DFT results

With r2SCAN with HSE06 band edges, we obtain for K(Ga) in gallium arsenide (remark: further charges may be stable) a transition level above valence band (0/-1) of 0.54 eV, a transition level below conduction band (0/-1) of 0.81 eV, a transition level above valence band (-1/-2) of 0.78 eV and a transition level below conduction band (-1/-2) of 0.58 eV. Calculations on Sb on Te's site in Ga2Te3 (space group Cc) (site 4a at 0.17 0.08 0.39) with HSE06 yield a transition level above valence band (0/-1) of 0.03 eV and a transition level below conduction band (0/-1) of 1.32 eV. Calculations on interstitial Sb in GaAl2Sb3 (space group Cc) with r2SCAN+rVV10 with HSE06 band edges yield a transition level above valence band (+1/0) of 0.28 eV, a transition level below conduction band (+1/0) of 1.30 eV, a transition level above valence band (0/-1) of 0.61 eV and a transition level below conduction band (0/-1) of 0.97 eV. Calculations on Th vacancy in Rb4Th2(P2Se6)3 (space group P-1) (site 2i at 0.19 0.78 0.28) with HSE06 yield a transition level above valence band (0/-1) of 1.07 eV, a transition level below conduction band (0/-1) of 1.27 eV, a transition level above valence band (-1/-2) of 1.08 eV and a transition level below conduction band (-1/-2) of 1.25 eV. With r2SCAN+rVV10 with HSE06 band edges, we obtain for La(Ca) in orthorhombic CuYCaTeSe2 (space group Cmcm) a transition level above valence band (+1/0) of 1.42 eV and a transition level below conduction band (+1/0) of 0.05 eV. Calculations on N(Te) in orthorhombic ZnHoCsTe3 (space group Cmcm) (at (0, 0.38, 0.56), Wyckoff 8f) with HSE06 (remark: 4f levels left out) yield a transition level above valence band (+1/-1) of 0.27 eV and a transition level below conduction band (+1/-1) of 1.80 eV. Calculations on Sb(Te) in rhombohedral SiAsTe3 (space group R-3) with r2SCAN+rVV10 with HSE06 band edges yield a transition level above valence band (0/-1) of 0.01 eV and a transition level below conduction band (0/-1) of 1.02 eV. Calculations on Mg(Ga) in orthorhombic silver gallium sulfide with r2SCAN with HSE06 band edges yield a transition level above valence band (+1/0) of 0.06 eV, a transition level below conduction band (+1/0) of 2.33 eV, a transition level above valence band (0/-1) of 0.12 eV and a transition level below conduction band (0/-1) of 2.26 eV. With HSE06, we obtain for the H(i)-B(Si) associate in alpha-quartz silica a transition level above valence band (+1/0) of 0.11 eV and a transition level below conduction band (+1/0) of 7.67 eV. With r2SCAN+rVV10 with HSE06 band edges, we obtain for S(i) in monoclinic YSbS3 (space group P2_1/m) (remark: further charges may be stable) a transition level above valence band (0/-2) of 0.56 eV and a transition level below conduction band (0/-2) of 0.83 eV. Calculations on Si(Al) in tetragonal ordered Ga0.5Al0.5Sb (space group I-42d) with DD-RSH-CAM yield a transition level above valence band (+1/0) of 1.43 eV and a transition level below conduction band (+1/0) of 0.03 eV. With DD-RSH-CAM, we obtain for Cd(Te) in monoclinic CdMg2Te3 (space group Cc) (site at 0.37 0.09 0.12, multiplicity 4, Wyckoff letter a) a transition level above valence band (-1/-2) of 3.16 eV and a transition level below conduction band (-1/-2) of 0.14 eV. Calculations on Cd(Ag) in tetragonal InCd2AgSe4 (space group I-42m) with r2SCAN+rVV10 with HSE06 band edges yield a transition level above valence band (+1/0) of 1.18 eV and a transition level below conduction band (+1/0) of 0.01 eV. Calculations on F(S) in trigonal ordered ZnSe0.5S0.5 (space group P3m1) with r2SCAN with HSE06 band edges yield a transition level above valence band (+1/-1) of 1.99 eV and a transition level below conduction band (+1/-1) of 0.67 eV. With r2SCAN with HSE06 band edges, we obtain for Cl(O) in orthorhombic Hf2MgO5 (space group Cmcm) (4c site (0, 0.77, 0.25)) (remark: further charges may be stable) a transition level above valence band (+1/0) of 5.26 eV, a transition level below conduction band (+1/0) of 1.19 eV, a transition level above valence band (0/-1) of 5.84 eV and a transition level below conduction band (0/-1) of 0.62 eV. Calculations on H(i) in monoclinic Ca3Ge2P4 (space group P2_1/c) with r2SCAN with HSE06 band edges yield a transition level above valence band (+1/-1) of 1.11 eV and a transition level below conduction band (+1/-1) of 0.26 eV. With DD-RSH-CAM, we obtain for F(O) in orthorhombic-I hafnium oxide (space group Pbca) (8c site (0.13, 0.71, 0.37)) (remark: further charges may be stable) a transition level above valence band (+1/-1) of 6.38 eV and a transition level below conduction band (+1/-1) of 0.62 eV. With r2SCAN+rVV10 with HSE06 band edges, we obtain for N(Te) in cubic ordered Mg0.75Cd0.25Te (space group P-43m) (remark: further charges may be stable) a transition level above valence band (0/-1) of 0.38 eV and a transition level below conduction band (0/-1) of 2.37 eV. Calculations on Ge(As) in cubic iridium triarsenide (space group Im-3) with DD-RSH-CAM yield a transition level above valence band (0/-1) of 0.00 eV and a transition level below conduction band (0/-1) of 0.51 eV. With HSE06, we obtain for W(Ga) in monoclinic gallium oxide (Wyck. 4i, x/a = 0.34, y/b = 0, z/c = 0.19) a transition level above valence band (+3/+2) of 1.71 eV, a transition level below conduction band (+3/+2) of 2.50 eV, a transition level above valence band (+2/+1) of 2.84 eV, a transition level below conduction band (+2/+1) of 1.37 eV, a transition level above valence band (+1/0) of 3.91 eV and a transition level below conduction band (+1/0) of 0.30 eV. With HSE06, we obtain for interstitial Ca in Ca4Nb2O9 (space group P21/c) (remark: further charges may be stable) a transition level above valence band (+2/+1) of 4.26 eV and a transition level below conduction band (+2/+1) of 0.69 eV. Calculations on Si(P) in monoclinic CdSbP (space group C2) with r2SCAN+rVV10 with HSE06 band edges yield a transition level above valence band (0/-1) of 0.01 eV and a transition level below conduction band (0/-1) of 0.71 eV. With r2SCAN+rVV10 with HSE06 band edges, we obtain for P(Se) in rhombohedral InGeSe (space group R-3m) a transition level above valence band (0/-1) of 0.02 eV and a transition level below conduction band (0/-1) of 0.72 eV. Calculations on B on Si's site in BaSiF6 (space group R-3m) with r2SCAN with HSE06 band edges yield a transition level above valence band (+1/0) of 1.05 eV, a transition level below conduction band (+1/0) of 9.12 eV, a transition level above valence band (0/-1) of 2.49 eV and a transition level below conduction band (0/-1) of 7.68 eV. Calculations on Cl(O) in K2NiF4-type dicalcium silicate (space group I4/mmm) (at (0, 0, 0.16) on a 4e lattice site) with r2SCAN with HSE06 band edges (remark: further charges may be stable) yield a transition level above valence band (+1/0) of 6.09 eV and a transition level below conduction band (+1/0) of 0.04 eV. With HSE06, we obtain for C(As) in anti-bixbyite magnesium arsenide (site at 0 0 0, multiplicity 8, Wyckoff letter a) (remark: further charges may be stable) a transition level above valence band (0/-1) of 0.13 eV and a transition level below conduction band (0/-1) of 1.92 eV. Calculations on W(N) in monoclinic WYN3 (space group C2/c) (at (0.13, 0.24, 0.15), Wyckoff 8f) with r2SCAN with HSE06 band edges (remark: further charges may be stable) yield a transition level above valence band (+2/+1) of 1.86 eV, a transition level below conduction band (+2/+1) of 1.52 eV, a transition level above valence band (+1/-1) of 2.82 eV, a transition level below conduction band (+1/-1) of 0.56 eV, a transition level above valence band (-1/-2) of 3.05 eV and a transition level below conduction band (-1/-2) of 0.32 eV. With DD-RSH-CAM, we obtain for interstitial H in Na3DyCl6 (space group P21/c) (remark: 4f levels left out) a transition level above valence band (+1/-1) of 5.21 eV and a transition level below conduction band (+1/-1) of 3.67 eV. Calculations on V(Se) in monoclinic InSbSe (space group Pm) (1b site (0.08, 0.5, 0.81)) with r2SCAN+rVV10 with HSE06 band edges yield a transition level above valence band (0/-1) of 1.14 eV and a transition level below conduction band (0/-1) of 0.22 eV. With HSE06, we obtain for N(O) in 1:2 ordered perovskite barium magnesium tantalate (at (0.5, 0, 0) on a 3e lattice site) a transition level above valence band (+2/0) of 1.43 eV, a transition level below conduction band (+2/0) of 3.42 eV, a transition level above valence band (0/-1) of 1.82 eV and a transition level below conduction band (0/-1) of 3.04 eV. Calculations on F(i) in rhombohedral PdZnF6 (space group R-3) with HSE06 yield a transition level above valence band (+1/0) of 0.31 eV, a transition level below conduction band (+1/0) of 3.56 eV, a transition level above valence band (0/-1) of 2.98 eV and a transition level below conduction band (0/-1) of 0.89 eV. With HSE06, we obtain for V(Sr) in α-strontium phosphate (6c site (0, 0, 0.21)) a transition level above valence band (0/-1) of 0.74 eV, a transition level below conduction band (0/-1) of 6.70 eV, a transition level above valence band (-1/-2) of 0.88 eV and a transition level below conduction band (-1/-2) of 6.56 eV.